{"formula": "Ba3Ni2O5", "sg": "Cmcm", "xc": "PET-OMat, harmonic, on a structure that the potential relaxed and DFT didn't", "ratio of the lowest phonon gap's upper edge to its lower (1 if there is no gap) by a learned potential": 1, "zero-point energy by a learned potential [meV per atom]": 41.8, "vibrational entropy at 298 K by a learned potential [J/(mol K)]": 302}
{"formula": "tetragonal Ba6Hf5TiO18", "sg": "P4/mmm, #123", "xc": "a learned potential, harmonic, on a structure that the potential relaxed and DFT didn't", "ratio of the lowest phonon gap's upper edge to its lower (1 if there is no gap) by a learned potential": 1.16, "zero-point energy by a learned potential [meV per atom]": 53.9, "vibrational entropy at 298 K by a learned potential [J/(mol K)]": 747}